Calculated properties

Q: What does r2SCAN give for rhombohedral HfMnZn₂ (R3̄m)?
A: The largest atom-resolved magnetic moment is 3.65 μB, the Js is 0.00 T, the unsigned degree of spin polarisation at EF is 0.00 % and the min(E_non-FM) − EFM is -98 meV per magnetic atom.

Q: What does r2SCAN give for Sc2Fe3Ga4 (Cmc21)?
A: The largest atom-resolved magnetic moment is 2.54 μB, the Js is 0.00 T, the unsigned degree of spin polarisation at EF is 0.00 % and the min(E_non-FM) − EFM is -84 meV per magnetic atom.

Task: estimate the r2SCAN result for FeAlSi (P4/nmm) (remark: the magnetic order is undecided).
Answer: largest atom-resolved magnetic moment 0.64 μB, Js 0.00 T, unsigned degree of spin polarisation at EF 0.00 % and min(E_non-FM) − EFM -4 meV per magnetic atom

Q: What does r2SCAN give for triclinic ZnPdScF₇ (P1̄)?
A: The largest atom-resolved magnetic moment is 1.40 μB, the Js is 0.00 T and the min(E_non-FM) − EFM is -24 meV per magnetic atom.